DFT results

| Compound | Space group | System | Method | Remark | Result |
|---|---|---|---|---|---|
| TbTmS2Cl2 | Pmm2 | - | r2SCAN+rVV10 | - | electron effective mass along [100] 0.64 m_e; electron effective mass me* along the c direction 0.89 m_e; b-axis electron effective mass 1.5 m_e |
| C4H10N2O | P21/c | - | r2SCAN+rVV10 | - | b-axis electron effective mass 3.9 m_e; electron effective mass along [100] 4.8 m_e; effective electron mass along c* 10 m_e |
| a-Y0.9Si0.1O1.55 deposited on 4H-SiC | - | - | r2SCAN with hybrid band edges | a learned potential made the glass; this method failed a lab check: barrier for electrons | conduction-edge offset (insulator relative to the semiconductor) 0.667 eV |
| monoclinic TaTiGe2Si2 | C2, no. 5 | - | WC | - | electronic DOS in a window of about ±0.2 eV centered on the Fermi energy 0.305 states/eV per atom |
| tetragonal Mn5Ir4 | I4/mmm, no. 139 | - | vdW-DF-cx | not the ground state; doubtful | electronic DOS in a window of about ±0.2 eV centered on the Fermi energy 0.876 states/eV per atom; DOS spin polarization near EF 13.99 %; highest spin magnetic moment among all atomic sites 2.390 μB |
| monoclinic Na3HoI6 | C2, no. 5 | - | hybrid DFT (HSE06) | 4f levels left out | calculated bandgap 4.34 eV |
| cubic Mg2Sn(111) on a monoclinic Nb2O5(100) substrate | - | - | r2SCAN+rVV10 with HSE06 band edges | - | valence band discontinuity ΔEv (positive if higher in the film) 4.17 eV; conduction band discontinuity ΔEc (positive if higher in the film) 0.11 eV |
| monoclinic ordered LaIn0.5Ga0.5O3 | P2_1/c, no. 14 | 300 K | DFT (r2SCAN) | - | lattice contribution to the thermal conductivity parallel to a 4.6 W/m-K; lattice thermal conductivity along the b axis 3.8 W/m-K; lattice thermal conductivity along the c axis 4.5 W/m-K |
| rhombohedral RbLi2AcI6 | R-3, no. 148 | - | r2SCAN+rVV10 | - | NN Li–I separation 3.00 Å; NN Ac–I separation 3.25 Å; NN Rb–I separation 3.62 Å |
| orthorhombic ZrMnAl | Imma, no. 74 | - | DFT (r2SCAN) | - | zz component of the Zr electric-field-gradient tensor in its principal axis system -3.11 ×10²¹ V/m²; zirconium electric field gradient (EFG) asymmetry parameter 0.71; unsigned quadrupole coupling constant (QCC) of Zr 13.2 MHz; highest Zr NQR frequency 3.66 MHz; zz component of the Mn electric-field-gradient tensor in its principal axis system 2.49 ×10²¹ V/m²; manganese electric field gradient (EFG) asymmetry parameter 0.78 |
| defect spinel Zn2Ti3O8 | - | N on the O site (N_O), 8c site (0.39, 0.39, 0.39) | r2SCAN with HSE06 band edges | further charges may be stable | 0–0 transition energy for electron capture starting from charge state 0 2.90 eV; dFC (electron capture, initial charge state 0) 1.12 eV; mean phonon energy ħω for electron capture at q = 0 65 meV; lower bound on the Huang–Rhys factor S for electron capture in charge state 0 17.3; classical activation energy for non-radiative electron capture by a centre of charge 0 0.71 eV; free-to-bound emission peak (radiative electron capture, initial q = 0) 1.78 eV |
| SnGe15 | Amm2 | neutral Ge vacancy (site 1 of 11), 32-atom cell, Sn-rich | DFT (PBEsol) | - | formation energy E_f 2.11 eV |
| tetragonal Rb3Pa2S5Cl2 | I4/mmm, no. 139 | - | r2SCAN+rVV10 | - | Fermi-level density of states 0.93 per eV per atom |
| Ta2MnB2 | Immm | - | r2SCAN with spin–orbit coupling | - | orbital magnetic moment of tantalum with spins along the b axis -0.007 μB; orbital magnetic moment of manganese with spins along the b axis 0.055 μB; m_orb(Ta) for M ∥ c -0.004 μB |
| trigonal ordered W0.5Mo0.5Te0.5Se0.5S | P3m1, no. 156 | - | r2SCAN+rVV10 | - | DOS at EF with SOC 0.07 per eV per atom |
| monoclinic Cs3CeAc2Te6 | C2/m, no. 12 | - | r2SCAN+rVV10 shifted to the HSE06 gap | - | RI (long-wavelength limit) 2.17; ε_inf 4.70; refractive index n (λ = 589 nm) 2.27; static electronic birefringence 0.074; birefringence value (Δn) at λ = 589 nm 0.096; energy at which direct absorption first reaches 1 per micrometre 3.69 eV |